DFT results

Formula  Space group  Theory  Volume per atom [Å^3/atom]
LuCoH6  R-3m  PBEsol  6.7